compound & space group & theory & cell volume V [Å³] & number of formula units Z \\
\hline
BAl3N2As2 & Cm & r²SCAN+D3(BJ) & 220.5 & 2 \\